Computed values

vdW-DF-cx run on Mg3Cd5S8 (space group R3m) finished: volume of the unit cell (hexagonal axes, 48 atoms) = 1178 Å³
r²SCAN run on Sr6Si2NH (space group C2/m) finished: conventional cell volume (Z = 2) = 542.2 Å³